First-principles data

* Cs3KAuCl3 (space group #123): PBEsol formation energy -1.50 eV atom⁻¹
* chromium(II) fluoride (space group #14): PBE+D3 (remark: D3 may have made this false) formation energy -2.21 eV atom⁻¹ [experiment: formation enthalpy -757 kJ/mol (298 K)]
* V2Pt3Zn (space group #123), [001] axis strained uniaxially by -1.5%: PBEsol average DOS within approximately ±0.2 eV of the Fermi level 0.613 states/eV per atom, strain energy E_s 2.610 meV/atom, uniaxial normal stress (compression negative) -3.881 GPa
* Ba2Mg6Al3 (space group #189): r2SCAN elastic modulus c11 52.6 GPa, elastic modulus c12 20.7 GPa, elastic modulus c13 23.8 GPa, elastic modulus c33 49.5 GPa, elastic modulus c44 19.1 GPa
* Mn2V4O9 (space group C2/c): HSE06 largest unsigned sphere-projected magnetic moment among manganese sites 4.04 Bohr magnetons, largest unsigned sphere-projected magnetic moment among vanadium sites 1.38 Bohr magnetons
* Ba2PdPtGa6 (space group #166): r2SCAN real part ε_1 of the complex permittivity for 633 nm light -1.8, dielectric loss factor ε″ at 633 nm wavelength 31
* film of P6_222 NbGe2(0001) on P4_2/ncm AuBr(001): r2SCAN+rVV10 shortest interfacial contact distance 2.67 Å, interfacial dipole shift -0.66 eV
* Li4Ra3As4 (space group #71): r2SCAN+rVV10 energy above the convex hull 11 meV/atom, crystal binding energy relative to isolated atoms 3.18 eV atom⁻¹, density 5.91 g/cc, ΔE_f with SOC -1.020 eV atom⁻¹
* ZrNiSb (space group #62): r2SCAN bare intraband plasma frequency ħω_p 2.80 eV, minimum unscreened plasma energy over polarizations 2.40 eV, first (lowest) plasmon energy 17.95 eV, solar absorptance of an opaque sample 50 %, daylight transmission at 10 nm thickness 25 %, hyperbolic bandwidth 0.00 eV
* a-O60Sr20Ti20, Ag(i): HSE06 (remark: this method missed its lab check; a learned potential made the glass) trap level σ over sites (vertical transition +2 → +1, energies from E_v) 0.26 eV, trap level σ over sites (vertical transition 0 → +1, energies from E_v) 0.24 eV, trap level σ over sites (vertical transition -1 → 0, energies from E_v) 0.44 eV
* ordered Ca2NCl0.5I0.5 (space group #166): r2SCAN+D3(BJ)-ATM lowest zone-center optical phonon frequency (negative if imaginary) 66.85 cm^-1, ε_∞ (isotropic average) 4.753, direction-averaged n(0) 2.180, optical birefringence (extraordinary minus ordinary) -0.055
* antiperovskite manganese copper nitride (space group #221), dilute Ti dopant: r2SCAN (remark: it replaces Mn; with a chemical potential of -0.18 eV for the replaced atom) enthalpy of solution from the pure element -1.28 eV